Computed values

YRhH6 (R-3m); r2SCAN; lowest q = 0 optical phonon frequency ν_opt (minus sign if imaginary) 77.63 cm⁻¹; linear CTE α_avg (300 K) 16.51 ×10⁻⁶ K⁻¹; basal-plane linear expansion coefficient α_⊥ at 300 K 31.73 ×10⁻⁶ K⁻¹; c-axis coefficient of thermal expansion (CTE) at 300 K -13.92 ×10⁻⁶ K⁻¹; heat-capacity-weighted average of the mode Grüneisen parameters at 300 K 1.742; molar heat capacity at constant pressure and 300 K 94.32 J/(mol K)
SrPd2InSi (P4/nmm); r2SCAN; E above hull 0.0 meV atom⁻¹; E_coh per atom 4.17 eV/atom; N(E_F) 0.55 per eV per atom; γ_band 6.45 mJ/(mol K²); D_calc 7.14 g/cm^3